Calculated properties

Q: What does DFT-r2SCAN give for GaIrRhTi (I-4m2, #119)?
A: The unit cell volume is 113.4 Å³ and the number of formula units Z is 2.

Q: What does DFT-PBEsol give for NaCl-type tin monoselenide?
A: The unit cell volume is 210.7 Å³ and the number of formula units Z is 4.

Q: What does r2SCAN+rVV10 give for C14H10ClN3Pd (C2/c)?
A: The unit cell volume (Z = 4) is 1202 Å³.

Task: estimate the AM05 result for LuZr2N3 (I4/mmm).
Answer: unit cell volume 145.2 Å³, number of formula units Z 2 and volume per atom 12.10 Å³

Task: estimate the rev-vdW-DF2 result for Ga2InTeSe2 (P3m1, #156).
Answer: unit cell volume 341.0 Å³ and number of formula units Z 2

Task: estimate the DFT-r2SCAN result for RuSn8Pt7S8 (P1, #1).
Answer: unit cell volume 467.0 Å³ and number of formula units Z 1

Task: estimate the DFT-r2SCAN result for Zr5La3N8 (R-3m, #166).
Answer: unit cell volume (hexagonal axes) 673.9 Å³ and number of formula units Z 3

Q: What does SevenNet-0 (machine-learned potential) give for Nb2AsP (Imm2, #44)?
A: The unit cell volume is 411.0 Å³ and the number of formula units Z is 6.

Q: What does DFT-PBEsol give for Cu3SnO4 (Amm2, #38)?
A: The unit cell volume (16 atoms) is 199.8 Å³.

Task: estimate the GFN1-xTB (tight binding) result for GeSn (Fm-3m).
Answer: unit cell volume 166.9 Å³ and number of formula units Z 4

Task: estimate the EAM (force field) result for Mo5Ta (P2/m, #10).
Answer: unit cell volume 95.63 Å³ and number of formula units Z 1

Task: estimate the r2SCAN+rVV10 result for Te2Se2O3 (P-1, #2).
Answer: unit cell volume (56 atoms) 1284 Å³ and volume per atom 22.93 Å³

Task: estimate the DFT-PBEsol result for AlPt2Ti (P4/mmm, #123).
Answer: unit cell volume 58.21 Å³ and number of formula units Z 1

Q: What does r2SCAN+U give for CoBaO2 (P3121, #152)?
A: The unit cell volume (Z = 3) is 202.0 Å³.

Q: What does DFT-PBEsol give for BiCu3 (P63/mmc, #194)?
A: The unit cell volume is 125.1 Å³, the number of formula units Z is 2 and the volume per atom is 15.64 Å³.

Q: What does DFT-HSE06 give for Y4Cu4W7O32Se (P1, #1)?
A: The unit cell volume (48 atoms) is 588.0 Å³.